DFT results

delta-tantalum oxynitride by r2SCAN → refractive index for light polarized perpendicular to the c axis 2.607, refractive index n_c (E ∥ c) 2.548
PrAgAl2 (R-3m) by r2SCAN → average QTAIM atomic volume of Pr 22.2 Å^3, average QTAIM atomic volume of Ag 24.5 Å^3, average QTAIM atomic volume of Al 18.2 Å^3
KU2Se6 (Immm) by r2SCAN+rVV10 → ρ_calc 6.73 g/cm³
Ni2CuAuZn4 (R-3m) by r2SCAN → stiffness coefficient c11 242 GPa, stiffness coefficient c12 117 GPa, stiffness coefficient c13 97.3 GPa, stiffness coefficient c33 256 GPa, stiffness coefficient c44 30.5 GPa, stiffness coefficient c14 -39.5 GPa